DFT results

1. chromium molybdenum arsenide CrMoAs₂ [Pmc2₁]: HSE06 density of states within about 0.2 eV of the Fermi level 0.396 states/eV per atom
2. MgNi2Cu3 [P6/mmm]: r²SCAN density of states within about 0.2 eV of the Fermi level 0.487 states/eV per atom
3. RuNiIr [I4mm], on the lattice of RuNiCu: TM density of states within about 0.2 eV of the Fermi level 1.221 states/eV per atom, mean Fermi velocity 3.999 10⁵ m/s
4. intermetallic CoIn₂, thin (101)-oriented layer, ~8 Å thick, outermost Co replaced by Ir: HSE06 (remark: doubtful: the cells may be in different spin or electronic states, so their differences needn't come from the stated change) density of states within about 0.2 eV of the Fermi level 0.280 states/eV per atom
5. In₄N₃P [R3m]: PBEsol density of states within about 0.2 eV of the Fermi level 0.096 states/eV per atom
6. AlB2-type B₂Zr, (101̄0)-plane biaxial strain: +1%: SCAN density of states within about 0.2 eV of the Fermi level 0.099 states/eV per atom, energy relative to the unstrained cell 3.799 meV/atom, mean in-plane stress, positive in tension 5.833 GPa
7. NiB [I41/amd], (110) surface, 4.1 Å film: PBEsol density of states within about 0.2 eV of the Fermi level 0.366 states/eV per atom
8. intermetallic MgCu₂Zn₆ [C2/m]: r²SCAN density of states within about 0.2 eV of the Fermi level 0.220 states/eV per atom
9. intermetallic Mg₂Y₃Sn [P3̄m1], (0001)-plane biaxial strain: +1.2%: MGGAC density of states within about 0.2 eV of the Fermi level 0.483 states/eV per atom
10. intermetallic NiAg₇ [Fm3̄m]: HSE06 (remark: doubtful: a missing or small moment may come from starting with too little spin, or none) density of states within about 0.2 eV of the Fermi level 0.241 states/eV per atom
11. intermetallic RhPt₂Zn [Cmmm], (001)-plane biaxial strain: -4.5%: WC (remark: doubtful) density of states within about 0.2 eV of the Fermi level 0.788 states/eV per atom
12. intermetallic TiNbAl₆ [C2/m]: r²SCAN density of states within about 0.2 eV of the Fermi level 0.313 states/eV per atom
13. hafnium tungsten nitride HfW₃N₄ [C2/m]: r²SCAN density of states within about 0.2 eV of the Fermi level 0.368 states/eV per atom
14. CSiTi₂ [P4/mmm], under uniaxial strain of +0.5% in the [100] direction: TPSS density of states within about 0.2 eV of the Fermi level 0.195 states/eV per atom, mean Fermi velocity 3.515 10⁵ m/s
15. barium strontium copper arsenide BaSrCuAs₂ [Cmc2₁], shear strain of +4.5% between the [001] and [010] directions: PBEsol density of states within about 0.2 eV of the Fermi level 0.605 states/eV per atom, energy relative to the unstrained cell 3.236 meV/atom, shear stress 0.870 GPa
16. Au₂Ga₂Se₃Te [R3m]: rev-vdW-DF2 density of states within about 0.2 eV of the Fermi level 0.378 states/eV per atom
17. Ti3Co2Cu [P4/mmm], +3% biaxial strain in the (001) plane, other dimensions held: LDA density of states within about 0.2 eV of the Fermi level 1.258 states/eV per atom, largest spin moment on one atom 0.000 μB
18. Fe7Sn [I4/mmm]: LDA density of states within about 0.2 eV of the Fermi level 1.070 states/eV per atom, spin polarisation near the Fermi level 8.86 %, largest spin moment on one atom 2.431 μB, magnetocrystalline anisotropy (positive for an easy axis) -0.022 meV/atom, magnetocrystalline anisotropy per volume (positive for an easy axis) -0.311 MJ/m³, orbital moment of the most magnetic element 0.051 μB
19. titanium gallium carbide Ti₂GaC [R3m], under uniaxial strain of +1% in the [11̄00] direction: HISS+SOC density of states within about 0.2 eV of the Fermi level 0.212 states/eV per atom, mean Fermi velocity 6.279 10⁵ m/s
20. Co₂Ge₂La₂N(010) surface [C2/m], d_slab = 9.8 Å: PBEsol density of states within about 0.2 eV of the Fermi level 0.854 states/eV per atom
21. gray As, under uniaxial strain of +4.5% in the [112̄0] direction: LDA (remark: doubtful: the k-mesh, or the interpolation on it, may be too coarse) density of states within about 0.2 eV of the Fermi level 0.106 states/eV per atom
22. intermetallic Hf₂Al(100) surface [I4/mcm], d_slab = 16.9 Å: MS-PBEl density of states within about 0.2 eV of the Fermi level 0.936 states/eV per atom
23. P₂Po₃ [R3̄m]: LDA density of states within about 0.2 eV of the Fermi level 0.162 states/eV per atom
24. intermetallic Ti₂Ru₃PtAl₂ [P4/mmm]: r²SCAN density of states within about 0.2 eV of the Fermi level 0.238 states/eV per atom